With DFT-r2SCAN, we obtain for Ag2CuSnTe4 in Aem2 a unit cell volume (Z = 4) of 987.6 Å³.

Calculations on BaSbO3 in C2/m with DFT-r2SCAN yield a unit cell volume of 304.3 Å³ and a number of atoms in the cell of 20.

With r2SCAN+rVV10, we obtain for Al2GeTe in I-42d a unit cell volume of 423.8 Å³ and a number of atoms in the cell of 16.

With r2SCAN+rVV10, we obtain for AgGe2As3 in Cc a unit cell volume (24 atoms) of 565.9 Å³.

With DFT-r2SCAN, we obtain for CaAu2In in Fm-3m a unit cell volume (Z = 4) of 341.5 Å³ and a volume per atom of 21.34 Å³.

Calculations on Al2InGaO6 in P-6m2 with MACE-MPA-0+D3(BJ) (machine-learned potential) yield a unit cell volume of 110.3 Å³ and a number of formula units Z of 1.

With DFT-r2SCAN, we obtain for PbUO4 in Pbcm a unit cell volume (Z = 4) of 367.7 Å³.

With DFT-PBEsol, we obtain for Ir7In in Fm-3m a unit cell volume of 466.1 Å³ and a number of formula units Z of 4.

Calculations on CaCu2P2 in I4/mmm with PBE+D3(BJ) yield a unit cell volume (Z = 2) of 152.0 Å³ and a volume per atom of 15.20 Å³.

Calculations on PdNi3Pt2Si2 in Pm with PET-OMat-S (machine-learned potential) yield a unit cell volume (Z = 1) of 103.5 Å³.

With r2SCAN+U, we obtain for Y2VMoO6 in P21/c a unit cell volume of 236.8 Å³, a number of atoms in the cell of 20 and a volume per atom of 11.84 Å³.

With PET-OMat-S (machine-learned potential), we obtain for Hf2CN in R-3m a unit cell volume (hexagonal axes, Z = 3) of 145.4 Å³ and a volume per atom of 12.12 Å³.